Calculated properties

Calculations on WCuSi [P-3m1] with r²SCAN yield a volume of the conventional unit cell (Z = 2) of 82.98 Å³.
With r2SCAN+U, we obtain for NiPdO3 [C2/c] a volume of the conventional unit cell of 450.0 Å³ and a number of formula units Z of 8.
With r²SCAN, we obtain for CaO2 [C2/c] a volume of the conventional unit cell (Z = 4) of 147.7 Å³ and a volume per atom of 12.31 Å³.
With vdW-DF-cx, we obtain for Li3In2 [P-3m1] a volume of the conventional unit cell (Z = 1) of 103.5 Å³.
With r²SCAN, we obtain for BaHfN2 [P4/nmm] a volume of the conventional unit cell of 143.9 Å³ and a number of formula units Z of 2.
With r2SCAN+D3(BJ), we obtain for Ga12Te9Se2S [P31m] a volume of the conventional unit cell of 688.8 Å³ and a number of atoms in the cell of 24.
With PET-OMAD-S (machine-learned potential), we obtain for ordered AgI0.5Br0.5 [Imma] a volume of the conventional unit cell (32 atoms) of 795.7 Å³.
With GGA-PBEsol, we obtain for Ta4ZnC2P [P-6m2] a volume of the conventional unit cell (8 atoms) of 109.2 Å³.
With HSE, we obtain for Ba6Lu2W3O18 [R-3m] a volume of the conventional unit cell (hexagonal axes, 87 atoms) of 1267 Å³.
Calculations on Y3SI7 [P3m1] with r2SCAN+rVV10 yield a volume of the conventional unit cell (Z = 1) of 431.6 Å³ and a volume per atom of 39.24 Å³.
Calculations on tetradymite-type Bi2SeTe2 [R-3m] with rev-vdW-DF2 yield a volume of the conventional unit cell (hexagonal axes) of 491.3 Å³, a number of formula units Z of 3 and a volume per atom of 32.75 Å³.
Calculations on ZnGa2GeO6 [P-3m1] with r2SCAN+D3(BJ) yield a volume of the conventional unit cell of 109.6 Å³ and a number of formula units Z of 1.
Calculations on CuNiAl3 [Cmcm] with HSE yield a volume of the conventional unit cell of 267.0 Å³ and a number of atoms in the cell of 20.
Calculations on silicon dioxide [P6_322] with Vashishta (force field) yield a volume of the conventional unit cell (Z = 4) of 181.8 Å³.
Calculations on In2Ga3P3Se3 [Pmm2] with HISS yield a volume of the conventional unit cell (11 atoms) of 263.5 Å³.
Calculations on PbHgZn2Te2Se2 [P1] with r²SCAN yield a volume of the conventional unit cell (Z = 1) of 240.9 Å³.